| Formula | Symmetry | Method | Result |
|---|---|---|---|
| ClEuO<sub>4</sub>Sb<sub>2</sub> | P4/mmm, no. 123 | DFT-r2SCAN | field gradient Vzz (Sb) -17.5 ×10²¹ V/m²; field gradient's asymmetry (Sb) 0.00; quadrupole coupling size (Sb) 229 MHz; highest NQR line (Sb) 68.8 MHz; field gradient Vzz (O) 7.77 ×10²¹ V/m²; field gradient's asymmetry (O) 0.84 |
| YGe3 | Cmcm | DFT-r2SCAN | field gradient Vzz (Y) -2.55 ×10²¹ V/m²; field gradient's asymmetry (Y) 0.09 |
| MnO<sub>4</sub>Sb | Cmmm, no. 65 | r²SCAN+U | field gradient Vzz (Mn) 4.71 ×10²¹ V/m²; field gradient's asymmetry (Mn) 0.75; quadrupole coupling size (Mn) 37.6 MHz; highest NQR line (Mn) 10.4 MHz; field gradient Vzz (Sb) -7.38 ×10²¹ V/m²; field gradient's asymmetry (Sb) 0.23 |
| F<sub>6</sub>Fr<sub>2</sub>KRh | Fm-3m, no. 225 | DFT-r2SCAN | field gradient Vzz (Fr) 0.00 ×10²¹ V/m²; field gradient Vzz (K) 0.00 ×10²¹ V/m²; field gradient Vzz (Rh) 0.00 ×10²¹ V/m²; field gradient Vzz (F) 14.0 ×10²¹ V/m²; field gradient's asymmetry (F) 0.00 |
| CoF<sub>6</sub>MgSn | P312, no. 149 | r²SCAN+U | field gradient Vzz (Mg) 0.40 ×10²¹ V/m²; field gradient's asymmetry (Mg) 0.00; quadrupole coupling size (Mg) 1.94 MHz; highest NQR line (Mg) 0.582 MHz; field gradient Vzz (Co) 9.66 ×10²¹ V/m²; field gradient's asymmetry (Co) 0.00 |
| Cl<sub>6</sub>LiRuTl | P312, no. 149 | r²SCAN+rVV10 | field gradient Vzz (Ru) -20.2 ×10²¹ V/m²; field gradient's asymmetry (Ru) 0.00; quadrupole coupling size (Ru) 225 MHz; highest NQR line (Ru) 67.5 MHz; field gradient Vzz (Cl) 17.4 ×10²¹ V/m²; field gradient's asymmetry (Cl) 0.32 |
| F<sub>12</sub>Fr<sub>2</sub>Ga<sub>3</sub>K | R-3m, no. 166 | DFT-r2SCAN | field gradient Vzz (Fr) -9.82 ×10²¹ V/m²; field gradient's asymmetry (Fr) 0.00; field gradient Vzz (K) 1.36 ×10²¹ V/m²; field gradient's asymmetry (K) 0.00; quadrupole coupling size (K) 1.98 MHz; highest NQR line (K) 0.989 MHz |
| La4AuGa | P21/m | DFT-r2SCAN | field gradient Vzz (Ga) 3.73 ×10²¹ V/m²; field gradient's asymmetry (Ga) 0.32; quadrupole coupling size (Ga) 15.4 MHz; highest NQR line (Ga) 7.84 MHz |